Calculated properties

Task: estimate the r²SCAN result for Hf₃Zr₂TaN₆ (space group C2/m).
Answer: imaginary part of the dielectric constant due to interband transitions at 0.5 eV 122, imaginary part of the dielectric constant due to interband transitions at 0.75 eV 72, imaginary part of the dielectric constant due to interband transitions at 1 eV 40, imaginary part of the dielectric constant due to interband transitions at 1.25 eV 17, imaginary part of the dielectric constant due to interband transitions at 1.5 eV 9.2 and imaginary part of the dielectric constant due to interband transitions at 2 eV 3.8